Calculated properties

Crystal & Symmetry & Functional & Lowest optical-branch frequency at the BZ center (negative for an imaginary mode) [cm^-1] & Directionally averaged lattice thermal conductivity κ$_L$ at 300 K [W/(m K)] & Direction-averaged lattice contribution to the thermal conductivity at 300 K with every element isotopically pure [W/(m K)] & observed \\
\hline
cubic strontium fluoride & Fm-3m, cubic & PET-OMat-S (machine-learned potential) & 199.5 & 6.098 & 6.104 & thermal conductivity = 8 W/(m K) (single crystal) \\